{"compound": "IrPtSi₂", "space_group": "Pmm2", "method": "PBE", "cell volume V (4 atoms) [Å³]": 57.51}
{"compound": "Au₂Al₂SSe₃", "space_group": "C2", "method": "MACE-MPA-0 (machine-learned potential)", "unit-cell volume [Å³]": 391.5, "number of atoms in the cell": 16, "volume per atom [Å³]": 24.47}
{"compound": "InGa", "space_group": "P6̄m2", "method": "TPSS", "volume of the conventional unit cell [Å³]": 45.20, "number of formula units Z": 1}
{"compound": "CuInSn₂P₄", "space_group": "I4̄", "method": "PET-MAD-S 1.6 (machine-learned potential)", "unit cell volume (16 atoms) [Å³]": 375.1}
{"compound": "Pt₂S₂SeTe", "space_group": "P1", "method": "r2SCAN+D3(BJ)", "cell volume [Å³]": 121.3, "number of formula units Z": 1}
{"compound": "VMo₃Cu₄Al₄", "space_group": "I4mm", "method": "r2SCAN", "cell volume [Å³]": 332.8, "number of formula units Z": 2}
{"compound": "AuSi", "space_group": "Immm", "method": "AM05", "unit cell volume (8 atoms) [Å³]": 138.0, "volume per atom [Å³]": 17.25}
{"compound": "HfSn3Se8", "space_group": "P-3m1", "method": "r2SCAN+D3(BJ)", "volume of the unit cell (12 atoms) [Å³]": 314.2, "volume per atom [Å³]": 26.19}
{"compound": "La5Mo2O12", "space_group": "C2", "method": "r2SCAN+U", "unit cell volume [Å³]": 590.1, "number of formula units Z": 2}
{"compound": "SrMg7O8", "space_group": "P3m1", "method": "r2SCAN", "cell volume [Å³]": 205.7, "number of formula units Z": 1}
{"compound": "CsRbPb2Br6", "space_group": "P4/mmm", "method": "PBE", "unit cell volume [Å³]": 433.7, "number of atoms in the cell": 10, "volume per atom [Å³]": 43.37}
{"compound": "LiTaO₃", "space_group": "Pnma", "method": "r2SCAN", "cell volume V (20 atoms) [Å³]": 202.8}